Simulation summary

compound & symmetry & method & states at the Fermi level [per eV per atom] \\
\hline
Sc6Fe2Si & Immm & r²SCAN & 0.72 \\
YNiRuP2 & I-4m2 & r²SCAN & 0.54 \\
Ti₅Rh₆Au & Immm & r²SCAN & 0.68 \\
HfTi₂Ni₂Pd₂As₄ & Pm & r²SCAN & 0.16 \\
CaNiAs2 & I4/mmm & r²SCAN & 0.50 \\
Ti₅Ta₂Pd & Fmm2 & r²SCAN & 1.09 \\
BaSrPd₂ & Pmc2₁ & r²SCAN & 0.17 \\
Ba₂Pd₆ZnGa & C2/m & r²SCAN & 0.30 \\
Cu₂BS₃ & Cmc2₁ & r²SCAN & 0.66 \\
Ba₂LaYS₄ & P2/m & r2SCAN+rVV10 & 0.37 \\
Ti₄MoRh₃ & I4/mmm & r²SCAN & 0.55 \\
Nb3VW4 & P4/mmm & r²SCAN & 0.65 \\
Pd₉Au₂Zn & P4/mmm & r²SCAN & 1.09 \\
LaPtSb & P6₃/mmc & r2SCAN+rVV10 & 0.24 \\
Ta₄VMo₅ & P4/mmm & r²SCAN & 0.64 \\
Ti2NbRh3 & P4/mmm & r²SCAN & 1.03 \\